First-principles data

Q: What does r2SCAN+SOC give for F6 Ge1 Li1 Na1 (P312)?
A: The volume of the unit cell is 106.4 Å³, the number of formula units Z is 1 and the volume per atom is 11.82 Å³.